Formula; Space group; Theory; Remark; Result
monoclinic Hg4S2SeTe; Cm; SG4; -; "unit-cell volume 455.0 Å³; number of formula units Z 2; volume per atom 28.44 Å³"
orthorhombic Zr4Ta4SiGe3; Amm2; r2SCAN+D3(BJ)-ATM; -; "unit-cell volume 440.2 Å³; number of formula units Z 2; volume per atom 18.34 Å³"
orthorhombic Mn5Co3N2; Pmm2; DFT-LDA; doubtful; unit-cell volume (Z = 1) 97.11 Å³
rhombohedral bismuth oxyfluoride; R-3m; HSE06 hybrid DFT; -; unit-cell volume (hexagonal axes, 18 atoms) 280.6 Å³
tetragonal Tb2Ni2Sn; P4/mbm; MACE-MPA-0 (machine-learned potential); -; "unit-cell volume 202.1 Å³; number of atoms in the cell 10"
orthorhombic Nb2WRuO8; Cmmm; r2SCAN meta-GGA; -; "unit-cell volume 272.2 Å³; number of atoms in the cell 24"
CuZn2InSe4; I-42m; r2SCAN meta-GGA; -; unit-cell volume (16 atoms) 377.8 Å³
tetragonal Ga4As2PBi; P-42m; GGA-PBEsol; -; unit-cell volume (Z = 1) 192.4 Å³
orthorhombic ordered Mg0.2Zn0.8S0.6Te0.4; Imm2; HSE06 hybrid DFT; -; "unit-cell volume (20 atoms) 479.8 Å³; volume per atom 23.99 Å³"
hexagonal YTi3; P63/mmc; r2SCAN meta-GGA; -; unit-cell volume (Z = 2) 167.9 Å³
tetragonal sodium metaborate; I-42d; MACE-MPA-0 (machine-learned potential); -; unit-cell volume (Z = 4) 140.6 Å³
hexagonal BaZnGe; P63/mmc; HISS; -; "unit-cell volume (Z = 2) 166.1 Å³; volume per atom 27.69 Å³"
tetragonal Ta5GaSn2; I4/mcm; r2SCAN+rVV10; -; unit-cell volume (Z = 4) 574.4 Å³
monoclinic Cu2CdSiTeSe3; Cm; r2SCAN+rVV10; -; "unit-cell volume 374.2 Å³; number of atoms in the cell 16; volume per atom 23.39 Å³"
LiAgO; I4/mmm; r2SCAN meta-GGA; -; "unit-cell volume (Z = 8) 316.3 Å³; volume per atom 13.18 Å³"
orthorhombic Fe6Co2PdPtNi6; Fmm2; GGA-PBEsol; -; "unit-cell volume 725.6 Å³; number of formula units Z 4"
hexagonal Gd2FeNi3; P63/mmc; PBE+U; -; unit-cell volume (12 atoms) 193.6 Å³
rock-salt cadmium sulfide; -; r2SCAN+rVV10; -; "unit-cell volume 160.0 Å³; number of formula units Z 4; volume per atom 20.00 Å³"
orthorhombic Lu2ZnSi2; Immm; r2SCAN+SOC; -; unit-cell volume (10 atoms) 187.1 Å³
CaPb2MgO6; Pmn21; r2SCAN meta-GGA; -; unit-cell volume (Z = 2) 257.4 Å³
orthorhombic Mo4IrPt3; Pmm2; DFT-LDA; -; unit-cell volume (8 atoms) 115.7 Å³
Li2Sr2AsP; Pmc21; PET-OMAD-S (machine-learned potential); -; "unit-cell volume 260.9 Å³; number of formula units Z 2; volume per atom 21.74 Å³"
triclinic NaMoO2; P-1; r2SCAN meta-GGA; -; "unit-cell volume 169.0 Å³; number of atoms in the cell 16"
GaCrP; P-62m; GGA-PBEsol; -; "unit-cell volume (9 atoms) 114.9 Å³; volume per atom 12.76 Å³"
CsNaPd4P4; P4/mmm; r2SCAN meta-GGA; -; unit-cell volume (10 atoms) 202.3 Å³
hexagonal Ti2AlO; P63/mmc; MACE-MPA-0 (machine-learned potential); -; "unit-cell volume 103.3 Å³; number of formula units Z 2"
In5AlN6; P2/m; PET-OMat-S+D3(BJ) (machine-learned potential); -; "unit-cell volume 144.2 Å³; number of atoms in the cell 12"
orthorhombic Y2FeNiGe4; Amm2; r2SCAN meta-GGA; -; unit-cell volume (16 atoms) 283.3 Å³
rhombohedral Li3TbTe3; R-3; r2SCAN meta-GGA; -; "unit-cell volume (hexagonal axes, Z = 6) 1172 Å³; volume per atom 27.91 Å³"
CoSn2; I4/mcm; MACE-MPA-0 (machine-learned potential); -; "unit-cell volume 222.8 Å³; number of atoms in the cell 12; volume per atom 18.57 Å³"
orthorhombic Mg5Ga2O8; Immm; HSE06 hybrid DFT; -; "unit-cell volume 291.6 Å³; number of formula units Z 2; volume per atom 9.720 Å³"
trigonal In2Ga4P3Sb3; P3m1; PET-OMat-S (machine-learned potential); -; "unit-cell volume (Z = 1) 327.0 Å³; volume per atom 27.25 Å³"